Simulation summary

* C7H7BrO in P21, monoclinic: r²SCAN + spin-orbit coupling magnitude of the valence-band spin splitting 16 meV, valence-band linear Rashba/Dresselhaus spin-splitting coefficient 0.28 eV Å, energy separation of the spin-split conduction bands 0.00 meV
* Ba4SI3 in R-3m, rhombohedral: r2SCAN meta-GGA ρ 5.01 g/cm3, formation energy ΔE_cp relative to the most competing phases 22 meV atom⁻¹, cohesive energy (E_coh) 3.63 eV atom⁻¹, electronic DOS g(E_F) 0.56 per eV per atom
* MnCo3 in P-6m2, hexagonal: r2SCAN meta-GGA ρλ product along the least favorable axis 13.6 ×10⁻¹⁶ Ω m², charge-current spin polarization P_j 76 %
* orthorhombic BaCu2Se2: HSE06+D3 formation enthalpy -1.15 eV atom⁻¹